Formula & Space group & Theory & Result \\
\hline
Sc5Si4 & P41212, No. 92 & DFT (r2SCAN) & unit cell volume 681.5 Å³; number of formula units Z 4 \\
CrO(OH) & R3m & r²SCAN+rVV10 & volume of the conventional unit cell (hexagonal axes) 102.6 Å³; number of formula units Z 3 \\
Sr2NbSnO6 & P4/mmm & DFT (LDA) & volume of the conventional unit cell (10 atoms) 129.6 Å³ \\
Cu9Cd3SnSb3S13 & R3c, No. 161 & hybrid DFT (HSE06) & cell volume (hexagonal axes, 174 atoms) 3630 Å³ \\
Mg2CuSn & F-43m, No. 216 & r²SCAN+rVV10 & cell volume 302.6 Å³; number of formula units Z 4 \\
ordered Hf0.5Zr0.5O2 & P4/mmm, No. 123 & DFT (r2SCAN) & volume of the conventional unit cell 64.89 Å³; number of atoms in the cell 6 \\
PdCu2Sb2 & P21/m, No. 11 & DFT-PBEsol & volume of the conventional unit cell (Z = 14) 1228 Å³ \\
V4Mo2Al3C3 & C2/c & DFT (r2SCAN) & unit-cell volume (48 atoms) 590.4 Å³ \\
Zr4Mo4Ge3C5 & P-3m1, No. 164 & DFT-PBEsol & unit cell volume 217.4 Å³; number of formula units Z 1; volume per atom 13.59 Å³ \\
K2Eu(CO3)2 & R-3m & DFT (r2SCAN) & unit-cell volume (hexagonal axes, 33 atoms) 489.1 Å³ \\
Mg2V2O7 & C2/m, No. 12 & DFT (r2SCAN) & unit cell volume 264.9 Å³; number of atoms in the cell 22; volume per atom 12.04 Å³ \\
Pb2Al2Te5 & P-3m1 & r²SCAN+rVV10 & unit-cell volume 304.3 Å³; number of formula units Z 1; volume per atom 33.81 Å³ \\